Calculated properties

The point defect $\mathrm{V_{O}}$ in LuO$_2$Rb [R$\bar{3}$m, No. 166] was studied in r2SCAN with HSE06 band edges (remark: further charges may be stable), where its double donor level (2+/+) above E$_v$ equals 2.50 eV, its double donor level (2+/+) below E$_c$ equals 2.52 eV, its donor level (+/0) above E$_v$ equals 3.94 eV and its donor level (+/0) below E$_c$ equals 1.08 eV.

Within r2SCANh, Ba$_2$Bi$_2$O$_5$ [P2$_1$/c, No. 14] (at a pressure of 3 GPa) is found to have a calculated VBM–CBM gap of 2.8 eV.